- S6 Sc5 in C2/m, dilute La_Sc: r2SCAN (remark: with a chemical potential of -2.12 eV for the replaced atom) heat of solution from its element -1.79 eV
- Nb2 S3 in P2_1/m: r2SCAN energy of formation -1.29 eV/atom
- PrPdHg in P-62m: r2SCAN plasma frequency 3.45 eV, rms Fermi velocity 3.98 ×10⁵ m/s, resistivity times mean free path 17.8 ×10⁻¹⁶ Ω m², lowest plasma frequency 2.90 eV, highest plasma frequency 4.35 eV, resistivity times mean free path along best axis 11.8 ×10⁻¹⁶ Ω m²
- Au (111)/Al2SiO5 (101) interface: r2SCAN+rVV10 (remark: this method failed a lab check: a work of adhesion's change between two substrates) work of separation 0.480 J/m², work of adhesion (at most twice the metal's surface energy) 0.479 J/m², contact angle 127 degrees
- C4H6N4O in P2_1/c: r2SCAN+rVV10 energy of formation -0.32 eV/atom
- Mn2Ga2Se5 in P-3m1: r2SCAN+rVV10 volume 22.9 Å³/atom
- RbGe3P3 in Pmc21: r2SCAN+rVV10 mean Bader charge (Rb) 0.79 e, mean Bader charge (Ge) 0.47 e, mean Bader charge (P) -0.73 e
- Sb2O5 in C2/c: PBE calculated least direct gap 0.61 eV